DFT results

NiO4V (P2/c); WC; calculated E_g: 0.00 eV
GaAl4P2As3 (I-4m2), +0.75% uniaxial strain along [110]; DFT-HSE06; calculated E_g: 2.12 eV
Pb4SrY (I-4m2); DFT-r2SCAN; calculated E_g: 0.00 eV
BaHI2K (P4/nmm); DFT-HSE06; calculated E_g: 4.06 eV
Ru2V3 (P4/mmm), (110) biaxial strain, ε = -2%; DFT-r2SCAN; calculated E_g: 0.00 eV
DyTl (Pm-3m); HSEsol; calculated E_g: 0.00 eV
Ga5HfMg2 (I4/mmm), (100) surface plane, 4.0 Å slab; DFT-HSE06; calculated E_g: 0.00 eV
Al3F12MgNO (P1); DFT-HSE06; calculated E_g: 3.89 eV
ordered In0.25Ga0.75As (Pmm2); HSEsol+SOC; calculated E_g: 0.72 eV [experiment: In0.25Ga0.75As (alloy, F-43m): band gap 1.18 eV (film, strained on GaAs, optical measurement)]
CuNSr (Pnma); DFT-HSE06; calculated E_g: 1.15 eV
AuBiPdSn (P3m1), (11-20) surface plane, 6.4 Å slab; DFT-r2SCAN; calculated E_g: 0.00 eV
BiPtRb (C2/m); DFT-HSE06; calculated E_g: 0.00 eV
Be4Cd3Se8Zn (P1); DFT-HSE06; calculated E_g: 3.00 eV
F11Fe10O9 (Pm); DFT-HSE06; calculated E_g: 1.70 eV
MgMnSe2 (Pna21); DFT-HSE06; calculated E_g: 3.53 eV
CaCdNb4O12 (C2/m), -0.5% [010] uniaxial strain; DFT-HSE06; calculated E_g: 4.87 eV
ordered Ga0.125Al0.875N (Cm); DFT-HSE06; calculated E_g: 5.23 eV
L12 Pt3Pb (Pm-3m); DFT-PBEsol; calculated E_g: 0.00 eV
CaCeAs2 (R-3m); DFT-HSE06; calculated E_g: 1.06 eV
AgLaNb2O7 (I-4m2); DFT-HSE06; calculated E_g: 2.63 eV
Pa2PuRb2Te6 (C2/m); DFT-HSE06; calculated E_g: 0.38 eV
Cr3Cu3Te8 (R-3m); DFT-r2SCAN; calculated E_g: 0.00 eV
Au3Mg4Sb (I4/mmm); DFT-HSE06; calculated E_g: 0.00 eV
C10H16N6O6 (P21/c); DFT-HSE06; calculated E_g: 5.34 eV